[r2SCAN] BeLi2GeO4 (I-42m, #121): cell volume = 146.2 Å³, number of formula units Z = 2
[PET-OMat-S (machine-learned potential)] ZnSiN2 (P3m1, #156): cell volume (4 atoms) = 43.12 Å³